Simulation summary

[DFT-r2SCAN] tetragonal SrPt2Ge2 (space group I4/mmm), wavelength: 633, thickness: 10: CIE 1976 colour parameter b* = 15, C*ab = 15, fraction of incident solar radiation absorbed by a flat surface = 40 %, T_vis (daylight, 10 nm thick film) = 45 %, width of the photon-energy range with indefinite permittivity = 0.00 eV, polarization-dependent reflectance difference (633 nm) = 20 points
[DFT-PBEsol] orthorhombic Sr2Zn3 (space group Immm), wavelength: 555, thickness: 10: CIE 1976 colour parameter b* = 11, C*ab = 11, fraction of incident solar radiation absorbed by a flat surface = 34 %, T_vis (daylight, 10 nm thick film) = 37 %, width of the photon-energy range with indefinite permittivity = 0.00 eV, polarization-dependent reflectance difference (555 nm) = 27 points
[DFT-r2SCAN] rhombohedral KHfSe2 (space group R-3m), wavelength: 633, thickness: 10: CIE 1976 colour parameter b* = -23, C*ab = 23, fraction of incident solar radiation absorbed by a flat surface = 63 %, visible light transmittance of a 10 nm thick film = 83 %, width of the photon-energy range with indefinite permittivity = 1.11 eV
[r²SCAN+rVV10] orthorhombic KBaGe3Te (space group Cmcm), wavelength: 633, thickness: 10: CIE 1976 colour parameter b* = 1, C*ab = 7, fraction of incident solar radiation absorbed by a flat surface = 55 %, T_vis (daylight, 10 nm thick film) = 65 %, width of the photon-energy range with indefinite permittivity = 1.90 eV, polarization-dependent reflectance difference (633 nm) = 58 points
[DFT-PBEsol] tetragonal Li2MgPb3 (space group P4/mmm), wavelength: 633, thickness: 10: CIE 1976 colour parameter b* = 23, C*ab = 24, fraction of incident solar radiation absorbed by a flat surface = 13 %, T_vis (daylight, 10 nm thick film) = 48 %, width of the photon-energy range with indefinite permittivity = 0.00 eV, polarization-dependent reflectance difference (633 nm) = 1 points
[DFT-r2SCAN] NaBaNiGa (space group Cmcm), wavelength: 633, thickness: 10: CIE 1976 colour parameter b* = 6, C*ab = 6, fraction of incident solar radiation absorbed by a flat surface = 42 %, T_vis (daylight, 10 nm thick film) = 49 %, width of the photon-energy range with indefinite permittivity = 0.00 eV, polarization-dependent reflectance difference (633 nm) = 10 points
[DFT-r2SCAN] rhombohedral Pd2AsTe3Se3 (space group R3), wavelength: 633, thickness: 10: CIE 1976 colour parameter b* = 3, C*ab = 4, fraction of incident solar radiation absorbed by a flat surface = 23 %, T_vis (daylight, 10 nm thick film) = 16 %, width of the photon-energy range with indefinite permittivity = 0.00 eV, polarization-dependent reflectance difference (633 nm) = 3 points
[DFT-PBEsol] trigonal ZnB2N2 (space group P-3m1), wavelength: 633, thickness: 10: CIE 1976 colour parameter b* = 4, C*ab = 14, fraction of incident solar radiation absorbed by a flat surface = 58 %, visible light transmittance of a 10 nm thick film = 49 %, width of the photon-energy range with indefinite permittivity = 1.30 eV
[DFT-PBEsol] orthorhombic Ni2SiP (space group Pmn21), wavelength: 633, thickness: 10: CIE 1976 colour parameter b* = 4, C*ab = 5, fraction of incident solar radiation absorbed by a flat surface = 44 %, T_vis (daylight, 10 nm thick film) = 26 %, width of the photon-energy range with indefinite permittivity = 0.00 eV, polarization-dependent reflectance difference (633 nm) = 4 points
[DFT-r2SCAN] Cs2Mg4In2P3 (space group I4/mmm), wavelength: 633, thickness: 10: CIE 1976 colour parameter b* = 37, C*ab = 43, fraction of incident solar radiation absorbed by a flat surface = 51 %, visible light transmittance of a 10 nm thick film = 86 %, width of the photon-energy range with indefinite permittivity = 1.89 eV
[DFT-PBEsol] half-Heusler MgNiSb (space group F-43m), wavelength: 555, thickness: 10: CIE 1976 colour parameter b* = -28, C*ab = 31, fraction of incident solar radiation absorbed by a flat surface = 45 %, T_vis (daylight, 10 nm thick film) = 63 %, width of the photon-energy range with indefinite permittivity = 0.00 eV, polarization-dependent reflectance difference (555 nm) = 0 points
[DFT-r2SCAN] monoclinic AgBr2 (space group C2/m), wavelength: 700, thickness: 10: CIE 1976 colour parameter b* = 13, C*ab = 14, fraction of incident solar radiation absorbed by a flat surface = 62 %, T_vis (daylight, 10 nm thick film) = 77 %, width of the photon-energy range with indefinite permittivity = 1.10 eV, polarization-dependent reflectance difference (700 nm) = 55 points